First-principles data

[r²SCAN+rVV10] La4InSbN (space group Cmcm): energy above hull = 106 meV/atom, cohesive energy = 4.97 eV/atom, states at Fermi level = 0.68 per eV per atom, unenhanced Sommerfeld coefficient = 11.13 mJ/(mol K²), density = 6.43 g/cm³, formation energy with spin-orbit coupling = -1.091 eV/atom
[DFT-r2SCAN] BaCoRuP2 (space group I-4m2): energy above hull = 6 meV/atom, cohesive energy = 4.93 eV/atom, states at Fermi level = 0.32 per eV per atom, unenhanced Sommerfeld coefficient = 3.80 mJ/(mol K²), density = 6.34 g/cm³
[DFT-r2SCAN] B4 Rh5 Ru1 (space group C2/m): energy above hull = 47 meV/atom, cohesive energy = 6.15 eV/atom, states at Fermi level = 0.57 per eV per atom, unenhanced Sommerfeld coefficient = 13.5 mJ/(mol K²), density = 9.86 g/cm³
[DFT-r2SCAN] Al3 C3 Ti4 Y2 (space group C2/c): energy above hull = 16 meV/atom, cohesive energy = 5.81 eV/atom, states at Fermi level = 0.38 per eV per atom, unenhanced Sommerfeld coefficient = 10.7 mJ/(mol K²), density = 4.32 g/cm³
[DFT-r2SCAN] Ir3 Sn5 Y2 (space group Cmc21): energy above hull = 0.0 meV/atom, cohesive energy = 5.27 eV/atom, states at Fermi level = 0.40 per eV per atom, unenhanced Sommerfeld coefficient = 9.5 mJ/(mol K²), density = 10.6 g/cm³, formation energy with spin-orbit coupling = -0.669 eV/atom
[r²SCAN+rVV10] Cs2InAmI6 (space group Fm-3m): energy above hull = 56 meV/atom, cohesive energy = 2.91 eV/atom, states at Fermi level = 0.42 per eV per atom, unenhanced Sommerfeld coefficient = 9.9 mJ/(mol K²), density = 4.78 g/cm³, formation energy with spin-orbit coupling = -1.339 eV/atom
[DFT-r2SCAN] MoCrB2 (space group I41md): energy above hull = 29 meV/atom, cohesive energy = 5.82 eV/atom, states at Fermi level = 0.48 per eV per atom, unenhanced Sommerfeld coefficient = 4.56 mJ/(mol K²), density = 7.48 g/cm³
[DFT-r2SCAN] TiTaMo2 (space group P4/mmm): energy above hull = 63 meV/atom, cohesive energy = 6.07 eV/atom, states at Fermi level = 1.38 per eV per atom, unenhanced Sommerfeld coefficient = 13.00 mJ/(mol K²), density = 10.78 g/cm³, formation energy with spin-orbit coupling = -0.100 eV/atom
[DFT-r2SCAN] ordered IrGe0.5Si0.5 (space group P21/c): energy above hull = 0.0 meV/atom, cohesive energy = 6.25 eV/atom, states at Fermi level = 0.40 per eV per atom, unenhanced Sommerfeld coefficient = 1.86 mJ/(mol K²), density = 13.56 g/cm³, formation energy with spin-orbit coupling = -0.528 eV/atom
[DFT-r2SCAN] Al2 C1 Fe1 Ta3 (space group Fd-3m): energy above hull = 0.0 meV/atom, cohesive energy = 6.74 eV/atom, states at Fermi level = 0.23 per eV per atom, unenhanced Sommerfeld coefficient = 3.85 mJ/(mol K²), density = 11.39 g/cm³, formation energy with spin-orbit coupling = -0.553 eV/atom
[DFT-r2SCAN] Ca5 Ir3 O12 (space group P-62m): energy above hull = 0.0 meV/atom, cohesive energy = 5.45 eV/atom, states at Fermi level = 0.15 per eV per atom, unenhanced Sommerfeld coefficient = 7.0 mJ/(mol K²), density = 6.57 g/cm³, formation energy with spin-orbit coupling = -2.178 eV/atom
[DFT-r2SCAN] Co1 Mn3 Rh12 (space group P4/mmm): energy above hull = 17 meV/atom, cohesive energy = 5.14 eV/atom, states at Fermi level = 1.00 per eV per atom, unenhanced Sommerfeld coefficient = 37.9 mJ/(mol K²), density = 11.14 g/cm³
[DFT-r2SCAN] Cd1 In3 Mg4 (space group P4/mmm): energy above hull = 5 meV/atom, cohesive energy = 2.01 eV/atom, states at Fermi level = 0.40 per eV per atom, unenhanced Sommerfeld coefficient = 7.52 mJ/(mol K²), density = 5.15 g/cm³
[DFT-r2SCAN] Hf1 Ni1 Pd1 (space group I4mm): energy above hull = 100 meV/atom, cohesive energy = 5.61 eV/atom, states at Fermi level = 0.68 per eV per atom, unenhanced Sommerfeld coefficient = 4.80 mJ/(mol K²), density = 12.36 g/cm³, formation energy with spin-orbit coupling = -0.575 eV/atom
[r²SCAN+rVV10] ZrBr (space group R-3m): energy above hull = 0.0 meV/atom, cohesive energy = 4.91 eV/atom, states at Fermi level = 0.16 per eV per atom, unenhanced Sommerfeld coefficient = 0.74 mJ/(mol K²), density = 5.66 g/cm³
[DFT-r2SCAN] C2 Mo1 Sc1 (space group R-3m): energy above hull = 17 meV/atom, cohesive energy = 6.67 eV/atom, states at Fermi level = 0.43 per eV per atom, unenhanced Sommerfeld coefficient = 4.08 mJ/(mol K²), density = 6.17 g/cm³
[r²SCAN+U] Ca3LaV4O12 (space group Pm): energy above hull = 0.0 meV/atom, states at Fermi level = 0.08 per eV per atom, unenhanced Sommerfeld coefficient = 3.8 mJ/(mol K²), density = 4.90 g/cm³
[DFT-r2SCAN] ScZr3Co4 (space group Pmmm): energy above hull = 1 meV/atom, cohesive energy = 5.33 eV/atom, states at Fermi level = 0.48 per eV per atom, unenhanced Sommerfeld coefficient = 9.12 mJ/(mol K²), density = 7.05 g/cm³
[r²SCAN+rVV10] Bi1 P1 Si1 (space group Pc): energy above hull = 38 meV/atom, cohesive energy = 3.71 eV/atom, states at Fermi level = 0.14 per eV per atom, unenhanced Sommerfeld coefficient = 0.96 mJ/(mol K²), density = 5.97 g/cm³, formation energy with spin-orbit coupling = -0.066 eV/atom
[DFT-r2SCAN] Cr1 Rh1 V1 (space group P4/nmm): energy above hull = 100 meV/atom, cohesive energy = 4.73 eV/atom, states at Fermi level = 0.61 per eV per atom, unenhanced Sommerfeld coefficient = 4.32 mJ/(mol K²), density = 8.55 g/cm³
[DFT-r2SCAN] Au1 Ca3 Zn1 (space group C2/m): energy above hull = 68 meV/atom, cohesive energy = 2.66 eV/atom, states at Fermi level = 0.68 per eV per atom, unenhanced Sommerfeld coefficient = 8.05 mJ/(mol K²), density = 4.33 g/cm³, formation energy with spin-orbit coupling = -0.434 eV/atom
[DFT-r2SCAN] Ag2 La1 Zn2 (space group I4/mmm): energy above hull = 47 meV/atom, cohesive energy = 2.78 eV/atom, states at Fermi level = 0.70 per eV per atom, unenhanced Sommerfeld coefficient = 8.30 mJ/(mol K²), density = 7.75 g/cm³
[DFT-r2SCAN] B1 Pb1 Sc3 (space group Pm-3m): energy above hull = 0.0 meV/atom, cohesive energy = 4.85 eV/atom, states at Fermi level = 0.22 per eV per atom, unenhanced Sommerfeld coefficient = 2.60 mJ/(mol K²), density = 5.75 g/cm³, formation energy with spin-orbit coupling = -0.630 eV/atom
[DFT-r2SCAN] BaAu2 (space group P6/mmm): energy above hull = 0.0 meV/atom, cohesive energy = 3.78 eV/atom, states at Fermi level = 0.29 per eV per atom, unenhanced Sommerfeld coefficient = 2.04 mJ/(mol K²), density = 10.36 g/cm³, formation energy with spin-orbit coupling = -0.798 eV/atom